First-principles data

Compound; Space group; Functional; Result
tetradymite (Bi2Te2S); R-3m; rev-vdW-DF2; "unit cell volume (hexagonal axes) 477.4 Å³; number of formula units Z 3"
CaPdO3; Pnma; r²SCAN; unit-cell volume (20 atoms) 228.6 Å³
GaTa2; I4/mcm; r²SCAN; cell volume (Z = 4) 201.0 Å³
Zn4Mn4CaGe4; Imm2; r²SCAN; "unit cell volume (26 atoms) 418.1 Å³; volume per atom 16.08 Å³"
Tl2LiMnH6; P-3m1; MACE-MPA-0 (machine-learned potential); cell volume (Z = 1) 131.3 Å³
Mg2Ir2Li3Zn; C222; GGA-PBEsol; conventional cell volume (16 atoms) 225.7 Å³
In4BNP4; R3m; HSE; unit cell volume (hexagonal axes, 30 atoms) 618.4 Å³
YSc2AlN4; Cmme; PET-OMAD-S+D3(BJ) (machine-learned potential); "volume of the unit cell 356.9 Å³; number of formula units Z 4; volume per atom 11.15 Å³"
CaBaNH; P63mc; r²SCAN; "cell volume 154.8 Å³; number of formula units Z 2"
Ag8In3Sn; R3m; GGA-PBEsol; "cell volume (hexagonal axes) 700.6 Å³; number of formula units Z 3"
ordered ZrFeRhGa0.5Al0.5; P-4m2; r²SCAN; "unit-cell volume (8 atoms) 122.1 Å³; volume per atom 15.26 Å³"
hexagonal La2O2S; P-3m1; MACE-MPA-0 (machine-learned potential); "unit cell volume 99.53 Å³; number of atoms in the cell 5"
NiMoTi2; P4/mmm; EAM (force field); "unit-cell volume (4 atoms) 62.00 Å³; volume per atom 15.50 Å³"
C14H18Cl2N2Pt; P21/c; r2SCAN+rVV10; "unit-cell volume 723.7 Å³; number of atoms in the cell 74; volume per atom 9.780 Å³"
SnCsBrCl2 perovskite; P4/mmm; GGA-PBEsol; "volume of the unit cell (5 atoms) 176.1 Å³; volume per atom 35.22 Å³"
PtCo3Mn4; P4/mmm; r²SCAN; "conventional cell volume 99.08 Å³; number of formula units Z 1"